Computed values

Task: estimate the DFT-PBEsol result for tetragonal Cu1 In1 Sn2 in P4/mmm (in the unit cell of Ag₂CuIn).
Answer: lowest Γ-point phonon frequency excluding acoustic modes (imaginary reported as negative) 24.84 cm^-1

Task: estimate the Tersoff (force field) result for 15R-SiC in R3m (uniaxially strained by +1.6% along [112̄0], zero transverse strain).
Answer: lowest Γ-point phonon frequency excluding acoustic modes (imaginary reported as negative) 175.4 cm^-1

Task: estimate the DFT-r2SCAN result for orthorhombic Mg1 N1 Zr3 in Pmmm ((100)-plane biaxial strain: -3.6%).
Answer: lowest Γ-point phonon frequency excluding acoustic modes (imaginary reported as negative) 145.9 cm^-1

Q: What does DFT-PBEsol give for tetragonal Ag1 Ga1 Hg2 Te4 in I4̄2m?
A: The lowest Γ-point phonon frequency excluding acoustic modes (imaginary reported as negative) is 24.83 cm^-1, the κ_L (⊥ c, 300 K) is 1.362 W/(m·K) and the average κ_L at 300 K (isotopically pure) is 1.274 W/(m·K).